Computed values

Substitutional fluorine on the oxygen site (F_O) in Er2Ge2O7 (P41212, no. 92) (8b site (0.03, 0.08, 0.87)) was studied in HSE (remark: 4f levels left out), where its transition level above valence band (+1/-1) equals 4.22 eV and its transition level below conduction band (+1/-1) equals 1.56 eV.